First-principles data

With r²SCAN, we obtain for LiThSi in I4/mmm, No. 139 a net moment per formula unit of 0.41 μB.